Computed values

We ran r²SCAN on the (10-10) Bi2CoSc6 surface (P-62m, no. 189) and found that its NH3 adsorption energy ΔE_ads in the molecular state from r2SCAN is -0.98 eV.